MgAlCrO4 in Imma by r2SCAN+U → formation enthalpy -2.98 eV/atom
MgAl2CGe in P3m1, at 1.5 GPa by r2SCAN → average DOS within approximately ±0.2 eV of the Fermi level 0.120 states/eV per atom
CaPt3O4 in Pm-3n by r2SCAN, from the Fermi surface → direction-averaged plasma frequency 1.73 eV
Sr3SbBr3 in Pm-3m by r2SCAN+rVV10 → volume per atom 37.2 A^3/atom